When TiCr2Ir3 (space group Cmcm, no. 63) is calculated with r2SCAN meta-GGA, the unit cell volume (Z = 4) is 337.4 Å³ and the volume per atom is 14.06 Å³. When NbO2 (space group I41/amd) is calculated with PET-OMat-S (machine-learned potential), the unit cell volume is 148.3 Å³ and the number of atoms in the cell is 12. We ran r²SCAN+U+rVV10 on Ag6CuCl8 (space group P-1) and found that its unit cell volume (Z = 1) is 344.8 Å³. We ran DFT (PBEsol) on LiBiW2O8 (space group C2, no. 5) and found that its unit cell volume is 306.0 Å³ and its number of formula units Z is 2. When La3InO6 (space group Cmc2_1, no. 36) is calculated with HSE06 hybrid DFT, the unit cell volume (40 atoms) is 654.4 Å³. When In2YAlN4 (space group C2, no. 5) is calculated with DFT (PBEsol) (remark: doubtful: it relaxed to a cell whose proportions differ from the given one's by over 8%), the unit cell volume (16 atoms) is 233.2 Å³. When Hf4SnS3Se7 (space group P3m1, no. 156) is calculated with r²SCAN+D3(BJ), the unit cell volume is 366.0 Å³ and the number of atoms in the cell is 15. When Pd2GeSi (space group Pmn21) is calculated with PET-OMAD-S (machine-learned potential), the unit cell volume (8 atoms) is 121.2 Å³. When Cs3KSn4P4 (space group P6_3mc, no. 186) is calculated with r2SCAN meta-GGA, the unit cell volume is 790.1 Å³ and the number of formula units Z is 2. When strontium hexaluminate (space group P6_3mc, no. 186) is calculated with r2SCAN meta-GGA, the unit cell volume is 591.4 Å³, the number of atoms in the cell is 64 and the volume per atom is 9.240 Å³. When AgCuNiBi (space group F-43m, no. 216) is calculated with r2SCAN meta-GGA, the unit cell volume (16 atoms) is 268.6 Å³ and the volume per atom is 16.79 Å³. We ran DFT (PBEsol) on gallium vanadate (space group P2/c, no. 13) and found that its unit cell volume (12 atoms) is 115.4 Å³ and its volume per atom is 9.618 Å³. We ran DFT (PBE) on Mg2In2Te5 (space group C2, no. 5) and found that its unit cell volume (Z = 2) is 660.1 Å³. We ran r2SCAN meta-GGA on Na3Sr3Zn3Bi2As (space group Imm2, no. 44) and found that its unit cell volume is 672.9 Å³ and its number of atoms in the cell is 24. We ran r²SCAN+rVV10 on Zr2ZnAl3 (space group R-3m, no. 166) and found that its unit cell volume (hexagonal axes) is 309.1 Å³ and its number of atoms in the cell is 18. We ran DFT (PBEsol) on gamma-tellurium dioxide and found that its unit cell volume is 181.7 Å³ and its number of atoms in the cell is 12. We ran DFT (PBE) on SnGe2SiO8 (space group P3, no. 143) and found that its unit cell volume is 227.1 Å³, its number of formula units Z is 1 and its volume per atom is 18.93 Å³. We ran rev-vdW-DF2 on Pb6C5Ge (space group P3m1, no. 156) and found that its unit cell volume is 251.2 Å³ and its number of atoms in the cell is 12. We ran DFT (PBEsol) on Ti2SiC (space group R3m) and found that its unit cell volume (hexagonal axes) is 151.2 Å³ and its number of formula units Z is 3. We ran r2SCAN meta-GGA on Cu2(SO4)3 (space group R-3) and found that its unit cell volume (hexagonal axes) is 1238 Å³, its number of formula units Z is 6 and its volume per atom is 12.14 Å³. When NaPbTlBr6 (space group P312, no. 149) is calculated with HSE06 hybrid DFT, the unit cell volume is 316.1 Å³ and the number of formula units Z is 1. We ran HSE06 hybrid DFT on Zn5S4Te (space group P3m1, no. 156) and found that its unit cell volume is 433.2 Å³ and its number of atoms in the cell is 20. When Cs2RhF6 (space group I4/mmm, no. 139) is calculated with r2SCAN meta-GGA, the unit cell volume is 365.9 Å³ and the number of formula units Z is 2. When LuGeS (space group P4/nmm, no. 129) is calculated with DFT (PBEsol), the unit cell volume is 114.3 Å³, the number of formula units Z is 2 and the volume per atom is 19.06 Å³. We ran PET-OMat-S (machine-learned potential) on Ge4Si (space group C2/m, no. 12) and found that its unit cell volume is 461.7 Å³ and its number of atoms in the cell is 20. When ZrSSe (space group P3m1, no. 156) is calculated with PBE+D3(BJ), the unit cell volume is 69.27 Å³ and the number of formula units Z is 1. When potassium pentafluorotellurate (space group Pbcm, no. 57) is calculated with r²SCAN+rVV10, the unit cell volume (Z = 4) is 460.0 Å³. When Ca4SbTe2Cl (space group I4/mmm, no. 139) is calculated with HSE06 hybrid DFT, the unit cell volume is 502.2 Å³ and the number of formula units Z is 2. We ran r²SCAN+U on CuCo5Au6O12 (space group P-31m, no. 162) and found that its unit cell volume (Z = 1) is 266.4 Å³. We ran r²SCAN+rVV10 on Rb3Cl2F (space group Immm, no. 71) and found that its unit cell volume is 364.3 Å³, its number of formula units Z is 2 and its volume per atom is 30.36 Å³. We ran vdW-DF3-opt1 on Li2GaScO4 (space group P2/m, no. 10) and found that its unit cell volume (Z = 1) is 75.54 Å³. When potassium triborate (space group P2_1/c, no. 14) is calculated with PBE0, the unit cell volume (Z = 12) is 1326 Å³ and the volume per atom is 12.28 Å³.